First-principles data

At the DFT (r2SCAN) level, monoclinic La3Au4Sn2 (space group C2/m) shows a K0 of 78 GPa.
According to GFN1-xTB (tight binding), rhombohedral Ge5C3 (space group R3m) has a K0 of 57 GPa.